Calculated properties

- Sc6GaP2S3 (C2/m): r²SCAN reflectance (450 nm) 32 %, reflectance (550 nm) 37 %, reflectance (633 nm) 39 %, reflectance (650 nm) 40 %
- orthorhombic CuNaS$_{2}$SeZr (#63): r²SCAN energy above hull 8 meV/atom, cohesive energy 4.53 eV/atom, density 4.29 g/cm³